Formula; Space group; Method; Result
lithium uranium nitride Li₃UN₃; Pm3̄m; r2SCAN; cell volume V (Z = 1) 82.81 Å³
scandium aluminum oxide Sc₃AlO; Pm3̄m; r2SCAN+rVV10; cell volume V (5 atoms) 82.95 Å³
Mo₂BP; P6₃/mmc; r2SCAN; cell volume V (8 atoms) 102.8 Å³
indium zinc fluoride InZnF₃; Pm3̄m; HSE06; "cell volume V 71.85 Å³; number of formula units Z 1; volume per atom 14.37 Å³"
potassium palladium oxide K₂PdO₂; Immm; r2SCAN+rVV10; "cell volume V 157.7 Å³; number of atoms in the cell 10; volume per atom 15.77 Å³"
ZrNbFe₄ intermetallic; F4̄3m; r2SCAN; "cell volume V (Z = 4) 343.0 Å³; volume per atom 14.29 Å³"
hibonite (CaAl₁₂O₁₉); -; r2SCAN; "cell volume V 584.3 Å³; number of atoms in the cell 64"
VMoPt4; Pmmm; MACE-MPA-0 (machine-learned potential); "cell volume V 90.39 Å³; number of atoms in the cell 6"
SbOBr; Pnma; PET-OMat-S+D3(BJ) (machine-learned potential); "cell volume V 251.5 Å³; number of atoms in the cell 12"
rubidium thallium scandium sulfide RbTlSc₂S₄; P6̄m2; GAM; "cell volume V (Z = 1) 198.2 Å³; volume per atom 24.77 Å³"
RbCu₄Bi₃ intermetallic; P4/mmm; SevenNet-l3i5 (machine-learned potential); "cell volume V 197.1 Å³; number of atoms in the cell 8"
LiAg; R-3m; PBE; "cell volume V (hexagonal axes) 96.25 Å³; number of formula units Z 3"
mercury cadmium selenide Hg₄CdSe₅; I4̄m2; r2SCAN+rVV10; "cell volume V 578.0 Å³; number of formula units Z 2"
3C-SiC; F4̄3m; LDA; cell volume V (Z = 4) 80.94 Å³
NiMnO(AsO₄); C2/c; r2SCAN+U; "cell volume V 378.6 Å³; number of atoms in the cell 32; volume per atom 11.83 Å³"
Cs2Sr2PBi; P4mm; PBEsol; "cell volume V 255.9 Å³; number of atoms in the cell 6"